First-principles data

Q: What does DFT (r2SCAN) give for CuCrZrS4 (P2/m, no. 10)?
A: The Neel temperature is 61 K, the MFA critical temperature T_c is 110 K, the bandwidth of the spin-wave dispersion is 34 meV and the lowest magnon velocity is 1.6 km/s.

Q: What does optB88-vdW give for Mg4ZnCd3In4 (P-43m, no. 215) (remark: doubtful: it includes the strain energy of another functional's geometry)?
A: The E_form is -0.04 eV/atom.

Task: estimate the PET-OMAD-S (machine-learned potential) result for PdPt3Zn4 (P4/mmm, no. 123) (lattice fixed to that of PdAu3Zn4).
Answer: lowest Γ-point phonon frequency excluding acoustic modes (imaginary reported as negative) 49.80 cm⁻¹

Task: estimate the DFT (r2SCAN) result for Ag4Zn (I4/mmm, no. 139).
Answer: abs. cross section per particle volume (small sphere in water, 400–700 nm) 37 μm²/μm³ and abs. cross section per particle volume (small sphere in water, 700–1350 nm) 0.98 μm²/μm³

Q: What does DFT (r2SCAN) give for Zr5ZnGe3 (P63/mcm, no. 193)?
A: The principal EFG component V_zz at the Zn site is -1.63 ×10²¹ V/m², the zinc electric field gradient (EFG) asymmetry parameter is 0.00, the magnitude of e²qQ/h at the Zn site is 4.82 MHz, the max. NQR freq. (Zn) is 1.45 MHz, the principal EFG component V_zz at the Ge site is -4.51 ×10²¹ V/m² and the germanium electric field gradient (EFG) asymmetry parameter is 0.96.

Task: estimate the DFT (r2SCAN) result for CaMgO2 (Pmmn, no. 59).
Answer: E_form -3.00 eV/atom

Task: estimate the r2SCAN+rVV10 result for FeScAlCrTe6 (P-1, no. 2).
Answer: E_form -0.56 eV/atom

Q: What does DFT (PBEsol) give for Zr2AuGa (I4/mmm, no. 139)?
A: The electrical resistivity at 300 K is 27.8 μΩ·cm.

Q: What does DFT (r2SCAN) give for YMgPt4Ga2 (R-3m, no. 166)?
A: The elastic constant C11 is 234 GPa, the elastic constant C12 is 138 GPa, the elastic constant C13 is 103 GPa, the elastic constant C33 is 148 GPa, the elastic constant C44 is 47.3 GPa and the elastic constant C14 is -15.9 GPa.

Q: What does DFT (PBEsol) give for a (0001) slab of TaRh3 (approximately 11 Å thick, with Cu on the outermost Rh sites)?
A: The electron work function is 4.67 eV.

Q: What does DFT (PBEsol) give for Cd2AlIn3O8 (R-3m, no. 166) (remark: doubtful)?
A: The m_h* (harmonic average over directions) is 1.483 m0.

Q: What does r2SCAN+rVV10 give for Ba3OSe2 (C2/c) (at 300 K)?
A: The κ_lat is 0.62 W/m-K, the lattice thermal conductivity κ_l in the absence of isotopic disorder is 0.62 W/m-K, the phonon thermal conductivity κ_ph in grains of size 100 nm is 0.54 W/m-K, the phononic thermal diffusivity is 0.51 mm²/s, the constant-volume volumetric heat capacity ρc_v is 1.22 MJ/(m³ K) and the specific-heat-weighted anharmonic phonon linewidth in percent of frequency is 5.7.

Task: estimate the DFT (r2SCAN) result for glassy (ZnO)0.649(In2O3)0.236(Ga2O3)0.115 (remark: a learned potential made the glass).
Answer: zero-frequency dielectric constant 13.607

Q: What does DFT (r2SCAN) give for Sr2SnO2Se2 (C2/m, no. 12)?
A: The principal EFG component V_zz at the Sr site is 4.69 ×10²¹ V/m², the strontium electric field gradient (EFG) asymmetry parameter is 0.69, the magnitude of e²qQ/h at the Sr site is 34.6 MHz, the max. NQR freq. (Sr) is 5.53 MHz, the principal EFG component V_zz at the Sn site is -23.8 ×10²¹ V/m² and the tin electric field gradient (EFG) asymmetry parameter is 0.01.

Q: What does DFT (r2SCAN) give for Li2MgSi (P-43m, no. 215)?
A: The mean Li on-site force constant is 40 N/m, the mean Mg on-site force constant is 84 N/m and the mean Si on-site force constant is 88 N/m.

Q: What does DFT (r2SCAN) give for La4CoPt (C2/c, no. 15)?
A: The abs. cross section per particle volume (small sphere in water, 400–700 nm) is 17 μm²/μm³ and the abs. cross section per particle volume (small sphere in water, 700–1350 nm) is 6.6 μm²/μm³.

Q: What does r2SCAN+rVV10 give for C14H14O2 (P-1, no. 2)?
A: The K/G is 3.09, the longitudinal speed of sound is 3.50 km/s, the transverse wave speed c_T is 1.67 km/s, the average acoustic velocity is 1.87 km/s, the θ_D is 273 K and the theoretical minimum κ_L is 0.91 W/m-K.

Q: What does r2SCAN+rVV10 give for Sr3Sb2Te2S4 (R-3m, no. 166) (remark: without LO-TO splitting)?
A: The highest optical phonon frequency at Γ is 277 cm⁻¹.

Task: estimate the evGW0 from r2SCAN result for RbScSiO4 (I-4, no. 82).
Answer: minimum direct band gap (evGW0) 7.48 eV

Task: estimate the r2SCAN+SOC result for a neutral Pt vacancy defect (Vac_Pt) in Pt2GeSn (Pmmn, no. 59) (32-site supercell).
Answer: N(E) within ~0.4 eV of E_F 0.373 states/eV per atom

Task: estimate the DFT (r2SCAN) result for Sc3Mg3Pd2Pt (P-62m) (remark: metallic, and in good metals electrons carry most of the heat).
Answer: K/G 3.92, longitudinal speed of sound 4.53 km/s, transverse wave speed c_T 1.98 km/s, average acoustic velocity 2.23 km/s, θ_D 248 K and theoretical minimum κ_L 0.66 W/m-K

Q: What does PET-MAD-S 1.6+D3(BJ) (machine-learned potential) give for a Rb2ZrCl4Br2(101) slab (I4/m, no. 87) (film 11.9 angstroms in thickness)?
A: The specific surface energy is 0.15 J m-2.

Q: What does DFT (r2SCAN) give for a Hf2NiGeSi(010) slab (C2/m, no. 12) (film 3.9 angstroms in thickness)?
A: The N(E) within ~0.2 eV of E_F is 0.619 states/eV per atom.

Task: estimate the r2SCAN+rVV10 result for Sb (Im-3m).
Answer: d_NN(Sb–Sb) 3.25 Å